## MnFe2PdCo2 [P4mm]
MACE-MPA-0 (machine-learned potential) results
lowest zone-centre optic mode frequency (negative when imaginary): 103.4 cm-1

## NbV4B6 [Cmmm]
r²SCAN results
single-crystal elastic constant C11: 645 GPa
single-crystal elastic constant C12: 94.0 GPa
single-crystal elastic constant C13: 152 GPa
single-crystal elastic constant C22: 648 GPa
single-crystal elastic constant C23: 151 GPa
single-crystal elastic constant C33: 518 GPa

## NaAu3ZrTe4 [P-42m], -3.6% biaxial strain in the (100) plane, other dimensions held
PBEsol results
remark: doubtful
m_e*: 0.60 m_e

## HgBe₅I₁₂ [I222]
r²SCAN results
ρ_calc: 4.11 g/cm3
energy relative to competing phases: 19 meV per atom
cohesion energy: 2.52 eV/atom

## La₂CuThO₆ [P4/mmm], temperature: 300
Boltzmann equation in r2SCAN results
mean relative phonon linewidth at 300 K (r2SCAN): 2.5 %
ratio of coherence conductivity κ_c to total lattice thermal conductivity κ_L at 300 K (BTE with the r2SCAN functional): 5.16 %

## wurtzite AlN [P63mc], Ge on Al's site next to Mg on Al's site
HSE06 results
binding energy of the complex for p-type limit, E_F = E_v (positive means attraction): 0.13 eV
binding energy of the complex for E_F = E_v + E_g/2 (positive means attraction): 0.59 eV
binding energy of the complex for n-type limit, E_F = E_c (positive means attraction): -0.28 eV
binding energy of the complex for neutral pair from neutral constituents (positive means attraction): 5.15 eV

## Nb₁₂Au₃Al [Pmmm]
r²SCAN results
computed band gap in the presence of spin-orbit coupling: 0.00 eV

## MnCoB [Fmmm]
r²SCAN results
worst-axis ρ_0λ: 24.8 ×10⁻¹⁶ Ω m²
spin polarisation of the current: 62 %

## YSAt [P2₁/m]
PBEsol results
lowest zone-centre optic mode frequency (negative when imaginary): 37.91 cm-1
mean clamped-ion dielectric constant: 5.228
isotropically averaged refractive index n(λ → ∞): 2.287

## NdTa₂O₅N [Pnma]
HSE06 results
remark: 4f levels left out
computed band gap: 3.48 eV

## Ag₄HgSi₂S₇ [Cc]
r²SCAN results
ν of the strongest IR band: 423 cm-1
integrated IR intensity (strongest peak): 886 km/mol
total intensity of the IR-active modes: 4767 km/mol
highest longitudinal-optic (LO) polar mode frequency: 576 cm-1

## Ba₃Zn₂Ge₂ [C2/m]
r²SCAN results
mean interband ε″ (800–2500 nm): 17

## Pb₃Ga₂Cl₈ [C2/m]
r2SCAN+rVV10 results
Pb 6s PDOS per atom integrated over occupied states: 2.0
normalized first moment of the occupied Pb 6s projected density of states about the VBM: -6.90 eV
Pb 6p PDOS per atom integrated over occupied states: 1.2
Ga 4s PDOS per atom integrated over occupied states: 1.9
normalized first moment of the occupied Ga 4s projected density of states about the VBM: -2.91 eV
Ga 4p PDOS per atom integrated over occupied states: 0.8

## amorphous SiO2/largely crystalline HfO2 with an oxide layer of 50% Eu and 50% La
r2SCAN with HSE06's opening results
remark: a learned potential made the glass; 4f levels left out
computed band gap of the slab: 5.059 eV

## Sc₅Co₂PtIn₂ [P4/mbm]
r²SCAN results
single-crystal elastic constant C11: 116 GPa
single-crystal elastic constant C12: 87.7 GPa
single-crystal elastic constant C13: 67.5 GPa
single-crystal elastic constant C33: 154 GPa
single-crystal elastic constant C44: 50.6 GPa
single-crystal elastic constant C66: 37.8 GPa

## CdZn₄Te₄S [Imm2], Li_Cd center, growth conditions giving the lowest defect formation energy
r2SCAN+rVV10 with HSE06 band edges results
energy of defect formation with the Fermi level at the gap centre: -0.28 eV

## Sr₃Pd₆PtB₂ [R3̄m]
r²SCAN results
worst-axis ρ_0λ: 49.4 ×10⁻¹⁶ Ω m²

## Ta₃AuC₂ [P6₃/mmc]
r²SCAN results
unscreened free-electron (Drude) plasma energy: 3.74 eV
lowest plasmon excitation energy: 19.66 eV
plasmonic figure of merit −ε′/ε″ at 633 nm: 0.15
absorptance averaged over the solar spectrum in the opaque limit: 39 %
T_lum (film thickness 10 nm): 20 %
hyperbolic bandwidth: 0.00 eV

## Tl₃TaSe₂S₂ [Fmm2]
r2SCAN+rVV10 results
hull distance: 0.0 meV per atom
cohesion energy: 4.11 eV/atom
ρ_calc: 7.20 g/cm3
E_form (SOC): -0.679 eV/atom

## Nb6CN2 [P-31m]
PBEsol+DMFT results
highest long-lived on-site d-electron moment in the paramagnetic (PM) phase: 0.034 μ_B
maximum equal-time d-shell moment: 1.681 μ_B
mass enhancement factor: 1.096

## α-ZnP₂ [P4₃2₁2], Ge_P center, on the 8b lattice site at 0.18, 0.7, 0.44
HSE06 results
(+1/0) CTL above the VBM: 0.26 eV
(+1/0) CTL below the CBM: 1.89 eV
(0/-1) CTL above the VBM: 0.83 eV
(0/-1) CTL below the CBM: 1.32 eV

## RbKNpO₄ [I4mm]
r2SCAN+U results
average Bader charge of Rb: 0.86 e
average Bader charge of K: 0.87 e
average Bader charge of Np: 2.81 e
average Bader charge of O: -1.13 e

## C22H24CuN14O6 [P-1]
r2SCAN + SOC results
m_L(Cu) with the spin axis along [0.14 0.05 1]: 0.020 μ_B
m_L(Cu) with the spin axis along [0.63 1 0.05]: 0.024 μ_B

## WMnFe4 [F-43m]
r²SCAN results
net spin moment: 2.02 μB/atom